First-principles data

Ba4UN4 (C2/m); r²SCAN+rVV10; total spin moment M_spin with spin–orbit coupling (SOC): 0.29 μB per formula unit
Cd3MgSeTe3 (R3m), neutral missing Se atom, 32-atom supercell, referenced to the pure elements; hybrid DFT (HSE06) (remark: doubtful: it includes the strain energy of another functional's geometry); formation energy E_f: 3.74 eV
LaVO4 (P21/c); r²SCAN0; ΔE_f: -3.34 eV/atom
AsLa4S2Se (P2/m); r²SCAN+rVV10; resistivity × MFP, worst axis: 22.6 ×10⁻¹⁶ Ω m²
AuGa4Y5 (P4/mmm); DFT (r2SCAN); volume-specific absorption cross-section σ_abs/V of a small sphere in H₂O (400–700 nm): 14 μm²/μm³; volume-specific absorption cross-section σ_abs/V of a small sphere in H₂O (700–1350 nm): 3.8 μm²/μm³
FeNiPtV (P4/mmm), 1/1 superlattice; DFT (LDA) (remark: doubtful); electronic density of states near the Fermi level (within about 0.4 eV): 0.927 states/eV per atom; spin polarisation in the vicinity of the Fermi level: -48.54 %; max. atomic spin moment m_s: 1.750 μB
tetragonal zinc phosphide (100)/orthorhombic calcium titanate (001) interface; r²SCAN+rVV10 with HSE06 band edges; VBO (Zn3P2 relative to CaTiO3): 3.19 eV; CBO (Zn3P2 relative to CaTiO3): 0.44 eV
ordered Hf0.5Zr0.5O2 (Pc), pair made of Ti at the Hf position and Al at the Zr position, ordered alloy structure; hybrid DFT (HSE06); E_bind for E_F at midgap (energy cost of separating the pair): 0.24 eV; E_bind for E_F at the CBM (energy cost of separating the pair): -0.13 eV; E_bind for neutral defects (energy cost of separating the pair): 0.18 eV
AsFeNi14 (P4/mmm); DFT (r2SCAN); occupation n_4p per As atom: 3.8; band center ε_4p − E_F of occupied As states: -5.90 eV
Cs2U3PuO12 (R-3m); DFT (r2SCAN); CBM effective mass: 20.00 m_0
C12H8Br2CoN4 (Pnnm); r²SCAN+rVV10 shifted to the HSE06 gap; direct absorption onset at α = 1 μm⁻¹: 3.16 eV; calculated absorption onset relative to the band gap: 0.52 eV; α_direct at λ = 589 nm: 0.00 per μm; ideal solar cell efficiency for a 0.5 μm thick absorber with direct absorption only: 2.6 %
AsP7 (P1); hybrid DFT (HSE06); ΔE_f: 0.08 eV/atom
Ba3ZnNb2O9 (P-3m1), Al on Zn's site; r²SCAN with HSE06 band edges (remark: further charges may be stable); unpaired electron number in the q = +1 state: 0.00; unpaired electron number in the q = 0 state: 1
Er3Ni13B2 (P6/mmm); DFT (r2SCAN); Er 5d projected DOS at the Fermi level (states/eV per Er atom): 0.25; Ni 3d projected DOS at the Fermi level (states/eV per Ni atom): 0.51; B 2p projected DOS at the Fermi level (states/eV per B atom): 0.17
cubic TiRu(100)/tetragonal BaZrN2(001); r²SCAN+rVV10; d_min (film–substrate): 2.00 Å; interfacial dipole energy: 3.84 eV
C14H16N6NiO4S2 (P-1); r²SCAN+rVV10; mean Bader effective charge Q_B of Ni: 1.34 e; mean Bader effective charge Q_B of C: 0.45 e; mean Bader effective charge Q_B of O: -1.24 e; mean Bader effective charge Q_B of N: -1.34 e; mean Bader effective charge Q_B of H: 0.32 e; mean Bader effective charge Q_B of S: 0.12 e